HSE06 gives orthorhombic C₆H₁₂Cl₄Hg₂N₄ (Fddd) a theoretical band gap of 3.75 eV.